Simulation summary

crystal	symmetry	functional	area-normalized exfoliation energy [meV Å⁻²]
Sc2BPS6	P-3	r2SCAN+rVV10	16.2
SrGe2Br6	R3, no. 146	rev-vdW-DF2	17.8